{"compound": "ordered Mo0.5W0.5Rh3", "space_group": "P-6m2, #187", "method": "HSE06 hybrid DFT", "longitudinal speed of sound in a polycrystal [km/s]": 6.166, "transverse speed of sound in a polycrystal [km/s]": 3.274, "elastic Debye temperature [K]": 454.3}
{"compound": "CaHPZn", "space_group": "R-3m, #166", "method": "DFT-LDA", "mean electron effective mass [m_e]": 0.42}
{"compound": "Ge3RuSiW", "space_group": "Amm2, #38", "method": "DFT (PBEsol)", "lowest optical phonon at the zone centre (negative if imaginary) [cm⁻¹]": 70.96}
{"compound": "KSn", "space_group": "I4_1/acd, #142", "method": "r2SCAN meta-GGA", "elastic constant (C11) [GPa]": 24.0, "elastic constant (C12) [GPa]": 9.3, "elastic constant (C13) [GPa]": 9.0, "elastic constant (C33) [GPa]": 28.4, "elastic constant (C44) [GPa]": 9.9, "elastic constant (C66) [GPa]": 10.2}
{"compound": "Cl6KMo", "space_group": "Cm, #8", "method": "HSE06 hybrid DFT", "sizes of the largest moments within atomic spheres (Mo) [μB]": 0.69}
{"compound": "AlH6Rb3", "space_group": "Fm-3m, #225", "method": "r2SCAN meta-GGA", "mean Bader charge (Rb) [e]": 0.80, "mean Bader charge (Al) [e]": 2.35, "mean Bader charge (H) [e]": -0.79}
{"compound": "Ba2Si3O8", "space_group": "P21", "method": "r2SCAN+D3(BJ)-ATM", "lowest optical phonon at the zone centre (negative if imaginary) [cm⁻¹]": 54.15}
{"compound": "CuPt-type In0.5Ga0.5P", "method": "HSE06 hybrid DFT", "formation energy [eV/atom]": -0.39}